Computed values

Y3Ag2Al9 (space group Immm) by r2SCAN meta-GGA => interband ε2 (0.5 eV) 60, interband ε2 (0.75 eV) 47, interband ε2 (1 eV) 33, interband ε2 (1.25 eV) 39, interband ε2 (1.5 eV) 33, interband ε2 (2 eV) 31
Y2AgZn2 (space group C2/m, no. 12) by r2SCAN meta-GGA => interband ε2 (3 eV) 6.7, interband ε2 (5 eV) 5.1
Mg2Au5Al (space group Pbam, no. 55) by r2SCAN meta-GGA => interband ε2 (0.5 eV) 98, interband ε2 (0.75 eV) 51, interband ε2 (1 eV) 40, interband ε2 (1.25 eV) 32, interband ε2 (1.5 eV) 24, interband ε2 (2 eV) 15
SrPdPtIn5 (space group Imm2) by r2SCAN meta-GGA => interband ε2 (0.5 eV) 37, interband ε2 (0.75 eV) 35, interband ε2 (1 eV) 45, interband ε2 (1.25 eV) 47, interband ε2 (1.5 eV) 38, interband ε2 (2 eV) 20
LaAg2Zn10 (space group Fmmm, no. 69) by r2SCAN meta-GGA => interband ε2 (0.5 eV) 130, interband ε2 (0.75 eV) 70, interband ε2 (1 eV) 43, interband ε2 (1.25 eV) 36, interband ε2 (1.5 eV) 31, interband ε2 (2 eV) 28
MoMn5 (space group F-43m, no. 216) by r2SCAN meta-GGA => interband ε2 (3 eV) 22, interband ε2 (5 eV) 11
La3Mg4Rh4 (space group Immm, no. 71) by r2SCAN meta-GGA => interband ε2 (3 eV) 13, interband ε2 (5 eV) 5.6
VW4Mo3 (space group Immm, no. 71) by r2SCAN meta-GGA => interband ε2 (0.5 eV) 23, interband ε2 (0.75 eV) 24, interband ε2 (1 eV) 28, interband ε2 (1.25 eV) 32, interband ε2 (1.5 eV) 32, interband ε2 (2 eV) 26
Ca2Pd3GaSi4 (space group P-4m2) by r2SCAN meta-GGA => interband ε2 (0.5 eV) 69, interband ε2 (0.75 eV) 45, interband ε2 (1 eV) 22, interband ε2 (1.25 eV) 23, interband ε2 (1.5 eV) 18, interband ε2 (2 eV) 10
Ca4In3Al (space group P4/mmm, no. 123) by r2SCAN meta-GGA => interband ε2 (0.5 eV) 7.0, interband ε2 (0.75 eV) 7.8, interband ε2 (1 eV) 12, interband ε2 (1.25 eV) 15, interband ε2 (1.5 eV) 20, interband ε2 (2 eV) 12
ScFe2C2 (space group Fddd, no. 70) by r2SCAN meta-GGA => interband ε2 (0.5 eV) 44, interband ε2 (0.75 eV) 26, interband ε2 (1 eV) 25, interband ε2 (1.25 eV) 26, interband ε2 (1.5 eV) 28, interband ε2 (2 eV) 18
RuRh4In5 (space group P4/mmm, no. 123) by r2SCAN meta-GGA => interband ε2 (0.5 eV) 37, interband ε2 (0.75 eV) 27, interband ε2 (1 eV) 26, interband ε2 (1.25 eV) 22, interband ε2 (1.5 eV) 19, interband ε2 (2 eV) 16
BaMgAl2Sn (space group Imm2, no. 44) by r2SCAN meta-GGA => interband ε2 (3 eV) 18, interband ε2 (5 eV) 4.4
Y3Ni7Si4 (space group C2/m, no. 12) by r2SCAN meta-GGA => interband ε2 (0.5 eV) 87, interband ε2 (0.75 eV) 50, interband ε2 (1 eV) 29, interband ε2 (1.25 eV) 25, interband ε2 (1.5 eV) 27, interband ε2 (2 eV) 20
TiNbIrPt (space group Pmmm, no. 47) by r2SCAN meta-GGA => interband ε2 (3 eV) 21, interband ε2 (5 eV) 12
gamma2′-AuCd by r2SCAN meta-GGA => interband ε2 (3 eV) 3.6, interband ε2 (5 eV) 3.1
HoNiAl2 (space group Cmcm, no. 63) by r2SCAN meta-GGA => interband ε2 (3 eV) 11, interband ε2 (5 eV) 9.3
Fe3Al (space group I4/mmm, no. 139) by r2SCAN meta-GGA => interband ε2 (3 eV) 15, interband ε2 (5 eV) 5.7
Ca2PtZn2 (space group C2/c, no. 15) by r2SCAN meta-GGA => interband ε2 (0.5 eV) 77, interband ε2 (0.75 eV) 64, interband ε2 (1 eV) 45, interband ε2 (1.25 eV) 29, interband ε2 (1.5 eV) 21, interband ε2 (2 eV) 10
Au4SnSb (space group P1, no. 1) by r2SCAN meta-GGA => interband ε2 (3 eV) 8.6, interband ε2 (5 eV) 5.1
MgCo4Sn6 (space group I-42m, no. 121) by r2SCAN meta-GGA => interband ε2 (3 eV) 21, interband ε2 (5 eV) 12
Zr6NbZn (space group Fmmm, no. 69) by r2SCAN meta-GGA => interband ε2 (0.5 eV) 119, interband ε2 (0.75 eV) 74, interband ε2 (1 eV) 56, interband ε2 (1.25 eV) 39, interband ε2 (1.5 eV) 31, interband ε2 (2 eV) 22
CuAu5Bi (space group P4/mmm) by r2SCAN meta-GGA => interband ε2 (3 eV) 8.3, interband ε2 (5 eV) 4.7
Y4In5Ga2 (space group P2/m, no. 10) by r2SCAN meta-GGA => interband ε2 (3 eV) 17, interband ε2 (5 eV) 6.3